Computed values

AgBi3O6 in P2/m, monoclinic; r2SCAN; volume 15.3 Å³/atom
beta-ZrSi; r2SCAN; magnetic moment 0.00 μB/atom
RbAu3S2 in P-3m1, at 300 K; r2SCAN+rVV10; lattice thermal conductivity within one 100 nm grain (a) 0.45 W/(m K); lattice thermal conductivity within one 100 nm grain (b) 0.45 W/(m K); lattice thermal conductivity within one 100 nm grain (c) 0.32 W/(m K)
ThSi2-type YSi2 in I41/amd, +1.5% biaxial strain in the (001) plane, other dimensions held; HISS; density of states within about 0.2 eV of the Fermi level 0.299 states/eV per atom
Ra2Pb in Pnma, orthorhombic; r2SCAN with spin-orbit coupling; inversion energy by r2SCAN (negative if inverted) 0.31 eV
HgAsP in P1, triclinic; r2SCAN; electrons per atom (filled shells, P 3p) 3.5; band centre from the valence band top (filled shells, P 3p) -3.69 eV
Tl3PO4 in P63; r2SCAN; mean Bader charge (Tl) 0.74 e; mean Bader charge (P) 3.84 e; mean Bader charge (O) -1.51 e
Ba7Al4Ge9 (131) surface in Fmm2, orthorhombic, top layer Ba, then Ba and BaAlGe; r2SCAN; work function 2.34 eV